4H-carborundum in P6_3mc, No. 186, P63mc starting geometry (form 2) by B3LYP (remark: doubtful: it includes the strain energy of another functional's geometry) => energy difference ΔE with respect to the R3m phase 0.27 meV per atom
1T-NbS2 in P-3m1 by RPA@r²SCAN => energy difference ΔE with respect to the R3m phase 38.31 meV per atom